Simulation summary

We ran the study of a defect (r2SCAN, against HSE06's band edges) on boron-site chromium in magnesium heptaboride (Imma) and found that its defect formation energy at mid-gap under the most favorable growth conditions is 3.87 eV. When sulfur-site tin in ordered Cd0.5Zn0.5S (P-4m2) is calculated with the study of a defect (r2SCAN, against HSE06's band edges), the defect formation energy at mid-gap under the most favorable growth conditions is 2.60 eV. We ran the study of a defect (r2SCAN+rVV10, against HSE06's band edges) on interstitial H in CuAu2TaTe4 (P-42m) and found that its defect formation energy at mid-gap under the most favorable growth conditions is 1.46 eV. We ran the study of a defect (r2SCAN, against HSE06's band edges) on calcium-site silver in dicalcium stannate (Pbam) and found that its defect formation energy at mid-gap under the most favorable growth conditions is 1.26 eV. We ran the study of a defect (r2SCAN, against HSE06's band edges) on the nitrogen interstitial in zincblende cadmium(II) sulfide (F-43m) and found that its defect formation energy at mid-gap under the most favorable growth conditions is 4.13 eV and its midgap interstitial formation energy E_form relative to the elemental phase is 3.10 eV. We ran the study of a defect (r2SCAN+rVV10, against HSE06's band edges) on the hydrogen interstitial in ordered In0.5Al0.5SiSe2S (C2) and found that its defect formation energy at mid-gap under the most favorable growth conditions is 1.34 eV. We ran the study of a defect (r2SCAN+rVV10, against HSE06's band edges) on the carbon interstitial in Cd3Se2S (Cc) and found that its defect formation energy at mid-gap under the most favorable growth conditions is 4.63 eV and its midgap interstitial formation energy E_form relative to the elemental phase is 4.63 eV. We ran the study of a defect (r2SCAN, against HSE06's band edges) on tin-site chromium in SnIn2ZnP4 (I-42m) and found that its defect formation energy at mid-gap under the most favorable growth conditions is 1.47 eV. When aluminum-site magnesium in AlYS3 (Pnma) is calculated with the study of a defect (r2SCAN, against HSE06's band edges), the defect formation energy at mid-gap under the most favorable growth conditions is -0.27 eV.